Within r2SCAN, Ba4SnBi (I4_1/amd, no. 141) is found to have a volume scaling exponent of the magnetic moment of 0.17 and a bulk modulus of elasticity of 22.2 GPa.
Within HSE06, Sn3PbGe8 (Cm) is found to have an atomic volume of 27.1 Å³ per atom.
Within r²SCAN+rVV10 with HSE06 band edges, Pmc21 AlGaN2(100) [wurtzite (11-20)] on P-3m1 SrMg2As2(0001) is found to have a barrier height for holes going from AlGaN2 to SrMg2As2 of -1.69 eV and a barrier height for electrons going from SrMg2As2 to AlGaN2 of 0.84 eV.
Within LDA, MoBr6 (R-3, no. 148) (remark: without LO-TO splitting) is found to have an ω_max(Γ) of 235 cm⁻¹.
Within r2SCAN, Li2PuAlH8 (P-1) is found to have a ΔHf of -0.34 eV per atom.
Within r²SCAN+rVV10, Pt2Ge3 (100) (Pnma) on Ru (0001) (P6_3/mmc) is found to have a work of separation per unit area of 3.57 J m⁻², a shortest interatomic distance across the interface of 2.48 angstrom and a work function difference (Pt2Ge3 minus Ru) of -0.356 eV.
Au3In on SiGe(001) was studied in r2SCAN, where its energy per unit interface area equals 0.36 J m⁻².
La3NiPt2In3 (P-62m, no. 189) was studied in r2SCAN, where its nearest-neighbour Ni–In distance equals 2.73 angstrom, its nearest-neighbour Pt–In distance equals 3.04 angstrom and its nearest-neighbour La–Pt distance equals 3.09 angstrom.
A (01-11)-oriented surface of RhCu2 (P-3m1, no. 164) (RhCu2-terminated, with RhCu2 beneath) was studied in r2SCAN, where its surface energy σ equals 1.74 J m⁻².
ytterbium hexaboride (Pm-3m, no. 221) was studied in r2SCAN, where its bulk modulus divided by modulus of rigidity equals 1.79, its vl equals 7.02 km s⁻¹, its sound velocity vT (shear mode) equals 3.97 km s⁻¹, its vm equals 4.42 km s⁻¹, its characteristic Debye temperature Θ equals 612 K and its minimum lattice thermal conductivity κ_min equals 1.8 W m-1 K-1. In the lab, YbB6 (Pm-3m) shows a Debye temperature of 265 K.
Nb3VC2N2 (R-3m, no. 166) was studied in PET-OMat-S (machine-learned potential), where its ΔHf equals -0.73 eV per atom.
A (1 0 0)-oriented surface of Ta2NbGa2 (P4/mbm, no. 127) (film thickness 3.4 Å) was studied in WC, where its D(E) averaged from about 0.2 eV below to about 0.2 eV above EF equals 0.948 states/eV per atom.
CaAl2Sb (P4/mmm, no. 123) (in the CaIn2Sb lattice) was studied in LDA, where its D(E) averaged from about 0.2 eV below to about 0.2 eV above EF equals 0.486 states/eV per atom.
Within HISS, V4WAl (P4/mmm, no. 123) is found to have a D(E) averaged from about 0.4 eV below to about 0.4 eV above EF of 0.574 states/eV per atom.
Within r2SCAN, ScZrNi4In2 (P-6m2, no. 187) is found to have a Drude plasma energy ħΩ_p of 4.16 eV, a Fermi-surface rms average of vF of 3.69 ×10⁵ m/s, an electrical resistivity times electron MFP of 11.2 ×10⁻¹⁶ Ω m², a minimum plasma frequency of 3.76 eV, a ħω_p (max) of 4.34 eV and a resistivity–mean free path product along the best axis of 10.1 ×10⁻¹⁶ Ω m².
Within r2SCAN, Sc2Ir5SiB2 (P4/mbm, no. 127) is found to have an interband part of Im ε(ω) at a photon energy of 0.5 eV of 25, an interband part of Im ε(ω) at a photon energy of 0.75 eV of 24, an interband part of Im ε(ω) at a photon energy of 1 eV of 18, an interband part of Im ε(ω) at a photon energy of 1.25 eV of 12, an interband part of Im ε(ω) at a photon energy of 1.5 eV of 15 and an interband part of Im ε(ω) at a photon energy of 2 eV of 15.